* NaI·2H2O [P-1]: r²SCAN+rVV10 average vibrational frequency of the sodium atoms 174 cm-1, average vibrational frequency of the oxygen atoms 352 cm-1, average vibrational frequency of the hydrogen atoms 1625 cm-1, average vibrational frequency of the iodine atoms 58 cm-1
* beta-MoSi2 [P6222]: DFT (r2SCAN) average vibrational frequency of the molybdenum atoms 231 cm-1, average vibrational frequency of the silicon atoms 323 cm-1
* yttrium iridium oxide Y2IrO6 [P2_1/c, No. 14]: DFT (r2SCAN) average vibrational frequency of the yttrium atoms 168 cm-1, average vibrational frequency of the iridium atoms 196 cm-1, average vibrational frequency of the oxygen atoms 433 cm-1
* LaRuSi2 [P21/m]: DFT (r2SCAN) average vibrational frequency of the lanthanum atoms 117 cm-1, average vibrational frequency of the ruthenium atoms 180 cm-1, average vibrational frequency of the silicon atoms 289 cm-1
* lanthanum iridium phosphide LaIrP [I4_1md, No. 109]: DFT (r2SCAN) average vibrational frequency of the lanthanum atoms 102 cm-1, average vibrational frequency of the iridium atoms 91 cm-1, average vibrational frequency of the phosphorus atoms 264 cm-1
* picromerite (K2Mg(SO4)2·6H2O): DFT (r2SCAN) average vibrational frequency of the potassium atoms 108 cm-1, average vibrational frequency of the magnesium atoms 323 cm-1, average vibrational frequency of the hydrogen atoms 1711 cm-1, average vibrational frequency of the sulfur atoms 672 cm-1, average vibrational frequency of the oxygen atoms 453 cm-1
* barium magnesium phosphide BaMg2P2 [P-3m1, No. 164]: r²SCAN+rVV10 average vibrational frequency of the barium atoms 90 cm-1, average vibrational frequency of the magnesium atoms 240 cm-1, average vibrational frequency of the phosphorus atoms 237 cm-1
* silver aluminum diselenide [P-4m2, No. 115]: r²SCAN+rVV10 average vibrational frequency of the silver atoms 74 cm-1, average vibrational frequency of the aluminum atoms 304 cm-1, average vibrational frequency of the selenium atoms 152 cm-1
* high-pressure orthorhombic iron tetraphosphide: DFT (r2SCAN) average vibrational frequency of the iron atoms 299 cm-1, average vibrational frequency of the phosphorus atoms 345 cm-1
* K2ZrGe2O7 [C2/c, No. 15]: DFT (r2SCAN) average vibrational frequency of the potassium atoms 124 cm-1, average vibrational frequency of the zirconium atoms 226 cm-1, average vibrational frequency of the germanium atoms 304 cm-1, average vibrational frequency of the oxygen atoms 439 cm-1
* magnesium disulfate [P-1, No. 2]: DFT (r2SCAN) average vibrational frequency of the magnesium atoms 312 cm-1, average vibrational frequency of the sulfur atoms 686 cm-1, average vibrational frequency of the oxygen atoms 531 cm-1
* LuZnPO [R-3m, No. 166]: DFT (r2SCAN) average vibrational frequency of the lutetium atoms 120 cm-1, average vibrational frequency of the zinc atoms 150 cm-1, average vibrational frequency of the phosphorus atoms 292 cm-1, average vibrational frequency of the oxygen atoms 399 cm-1
* rock-salt barium monoxide [Fm-3m, No. 225]: DFT (r2SCAN) average vibrational frequency of the barium atoms 94 cm-1, average vibrational frequency of the oxygen atoms 223 cm-1
* manganese nickel arsenide MnNiAs [P-62m, No. 189]: DFT (r2SCAN) average vibrational frequency of the manganese atoms 155 cm-1, average vibrational frequency of the nickel atoms 161 cm-1, average vibrational frequency of the arsenic atoms 182 cm-1
* intermetallic TaMnIrAl [F-43m, No. 216]: DFT (r2SCAN) average vibrational frequency of the tantalum atoms 158 cm-1, average vibrational frequency of the manganese atoms 249 cm-1, average vibrational frequency of the iridium atoms 151 cm-1, average vibrational frequency of the aluminum atoms 316 cm-1
* SrLaMnTaO6 [Pc, No. 7]: r²SCAN+U average vibrational frequency of the strontium atoms 137 cm-1, average vibrational frequency of the lanthanum atoms 126 cm-1, average vibrational frequency of the manganese atoms 197 cm-1, average vibrational frequency of the tantalum atoms 179 cm-1, average vibrational frequency of the oxygen atoms 394 cm-1
* lanthanum copper iron oxide LaCu3Fe4O12 [Im-3, No. 204]: r²SCAN+U average vibrational frequency of the lanthanum atoms 144 cm-1, average vibrational frequency of the copper atoms 268 cm-1, average vibrational frequency of the iron atoms 244 cm-1, average vibrational frequency of the oxygen atoms 439 cm-1
* intermetallic Y2CoGa8 [P4/mmm, No. 123]: DFT (r2SCAN) average vibrational frequency of the yttrium atoms 168 cm-1, average vibrational frequency of the cobalt atoms 203 cm-1, average vibrational frequency of the gallium atoms 134 cm-1
* barium zirconium trisilicate [P-6c2, No. 188]: DFT (r2SCAN) average vibrational frequency of the barium atoms 82 cm-1, average vibrational frequency of the zirconium atoms 233 cm-1, average vibrational frequency of the silicon atoms 595 cm-1, average vibrational frequency of the oxygen atoms 499 cm-1
* Mg6GeO8 [Fm-3m, No. 225]: DFT (r2SCAN) average vibrational frequency of the magnesium atoms 344 cm-1, average vibrational frequency of the germanium atoms 298 cm-1, average vibrational frequency of the oxygen atoms 471 cm-1
* Zn4TeSe3 [P-43m]: r²SCAN+rVV10 average vibrational frequency of the zinc atoms 146 cm-1, average vibrational frequency of the tellurium atoms 126 cm-1, average vibrational frequency of the selenium atoms 158 cm-1
* Ga5O7(OH) [P6_3mc, No. 186]: DFT (r2SCAN) average vibrational frequency of the gallium atoms 241 cm-1, average vibrational frequency of the oxygen atoms 489 cm-1, average vibrational frequency of the hydrogen atoms 1585 cm-1
* tetragonal KN3 [I4/mcm]: DFT (r2SCAN) average vibrational frequency of the potassium atoms 119 cm-1, average vibrational frequency of the nitrogen atoms 617 cm-1
* strontium copper iridium oxide Sr3CuIrO6 [C2/c, No. 15]: DFT (r2SCAN) average vibrational frequency of the strontium atoms 144 cm-1, average vibrational frequency of the copper atoms 201 cm-1, average vibrational frequency of the iridium atoms 190 cm-1, average vibrational frequency of the oxygen atoms 392 cm-1
* PbBi2CdO6 [R3]: DFT (r2SCAN) average vibrational frequency of the lead atoms 132 cm-1, average vibrational frequency of the bismuth atoms 98 cm-1, average vibrational frequency of the cadmium atoms 128 cm-1, average vibrational frequency of the oxygen atoms 350 cm-1
* Sr2P2S6 [P2_1/c, No. 14]: DFT (r2SCAN) average vibrational frequency of the strontium atoms 100 cm-1, average vibrational frequency of the phosphorus atoms 420 cm-1, average vibrational frequency of the sulfur atoms 237 cm-1
* copper chromium thiophosphate [P2_1/c, No. 14]: r²SCAN+rVV10 average vibrational frequency of the copper atoms 130 cm-1, average vibrational frequency of the chromium atoms 221 cm-1, average vibrational frequency of the phosphorus atoms 409 cm-1, average vibrational frequency of the sulfur atoms 264 cm-1
* monoclinic copper germanium sulphide: DFT (r2SCAN) average vibrational frequency of the copper atoms 119 cm-1, average vibrational frequency of the germanium atoms 192 cm-1, average vibrational frequency of the sulfur atoms 272 cm-1
* magnesia [R-3m, No. 166]: DFT (r2SCAN) average vibrational frequency of the magnesium atoms 347 cm-1, average vibrational frequency of the oxygen atoms 444 cm-1
* barium platinum oxide Ba3Pt2O9 [R-3c, No. 167]: DFT (r2SCAN) arithmetic mean of the phonon frequencies 289 cm-1, equivalent Debye temperature for the first phonon frequency moment 555 K, largest phonon band gap 54 cm-1, energy of zero-point lattice vibrations 53.8 meV/atom, heat capacity per unit mass at constant volume and 298 K 0.303 J/(g K)
* Cs2HgF4 [I4/mmm]: DFT (r2SCAN) average vibrational frequency of the cesium atoms 59 cm-1, average vibrational frequency of the mercury atoms 96 cm-1, average vibrational frequency of the fluorine atoms 177 cm-1
* Y3Ag2Al7 [R-3m]: DFT (r2SCAN) average vibrational frequency of the yttrium atoms 138 cm-1, average vibrational frequency of the silver atoms 107 cm-1, average vibrational frequency of the aluminum atoms 251 cm-1